{"compound": "Ti₂AuO", "space_group": "Cmcm", "method": "DFT (r2SCAN)", "resistivity times mean free path along worst axis [×10⁻¹⁶ Ω m²]": 48.5}
{"compound": "FeIn₂TeO₈", "space_group": "Cmmm", "method": "r2SCAN+U", "resistivity times mean free path along worst axis [×10⁻¹⁶ Ω m²]": 389}
{"compound": "InTa₂Te₄", "space_group": "Imm2", "method": "r2SCAN+rVV10", "resistivity times mean free path along worst axis [×10⁻¹⁶ Ω m²]": 349}
{"compound": "Ca₆Ag₅Ge", "space_group": "Cmmm", "method": "DFT (r2SCAN)", "resistivity times mean free path along worst axis [×10⁻¹⁶ Ω m²]": 19.3}
{"compound": "La₂MgAu₄Sn₃", "space_group": "P4̄m2", "method": "DFT (r2SCAN)", "resistivity times mean free path along worst axis [×10⁻¹⁶ Ω m²]": 27.6}
{"compound": "Y₃NbRu₄", "space_group": "P4/mmm", "method": "DFT (r2SCAN)", "resistivity times mean free path along worst axis [×10⁻¹⁶ Ω m²]": 21.9}
{"compound": "LaCoZn2", "space_group": "R3m", "method": "DFT (r2SCAN)", "resistivity times mean free path along worst axis [×10⁻¹⁶ Ω m²]": 34.1}
{"compound": "HfNbCu₂Si₄", "space_group": "P4mm", "method": "DFT (r2SCAN)", "resistivity times mean free path along worst axis [×10⁻¹⁶ Ω m²]": 101}
{"compound": "Sr₃RhCu₃", "space_group": "C2/m", "method": "DFT (r2SCAN)", "resistivity times mean free path along worst axis [×10⁻¹⁶ Ω m²]": 44.2}
{"compound": "Sc₈C₃ON₃", "space_group": "R3̄m", "method": "DFT (r2SCAN)", "resistivity times mean free path along worst axis [×10⁻¹⁶ Ω m²]": 27.6}
{"compound": "Ti₈MnGe₂", "space_group": "Immm", "method": "DFT (r2SCAN)", "resistivity times mean free path along worst axis [×10⁻¹⁶ Ω m²]": 42.5}